## B2 HfRu [Pm-3m]
PET-OMAD-S (machine-learned potential) results
directionally averaged linear coefficient of thermal expansion (CTE) at 300 K: 6.742 ppm/°C
heat-capacity-weighted average of the mode Grüneisen parameters at 300 K: 1.661
isobaric heat capacity at 300 K: 47.98 J/(mol K)
entropy S at T = 298.15 K: 67.98 J/(mol K)

## rock-salt BaO
DFT-PBEsol results
directionally averaged linear coefficient of thermal expansion (CTE) at 300 K: 15.27 ppm/°C
heat-capacity-weighted average of the mode Grüneisen parameters at 300 K: 1.918
isobaric heat capacity at 300 K: 48.24 J/(mol K)
entropy S at T = 298.15 K: 72.48 J/(mol K)
expt.: linear thermal expansion coefficient = 17.8 10⁻⁶/K (cubic), Grüneisen parameter = 1.598 (rock salt, 296 K), heat capacity = 47.28 J/(mol K) (rock salt, 298 K), standard entropy = 70.2 J/(mol K) (298 K)